First-principles data

When RbHf2PCl6 (space group #123) is calculated with PET-OMat-S (machine-learned potential), the volume of the conventional unit cell is 257.5 Å³, the number of formula units Z is 1 and the volume per atom is 25.75 Å³. When ScNbN2 (space group #160) is calculated with r2SCAN meta-GGA, the volume of the conventional unit cell (hexagonal axes, Z = 3) is 131.5 Å³ and the volume per atom is 10.96 Å³. We ran DFT (PBEsol) on MgLiBi (space group #216) and found that its volume of the conventional unit cell is 271.2 Å³ and its number of atoms in the cell is 12. We ran r2SCAN meta-GGA on Al2In2NP3 (space group #8) and found that its volume of the conventional unit cell (Z = 2) is 319.4 Å³.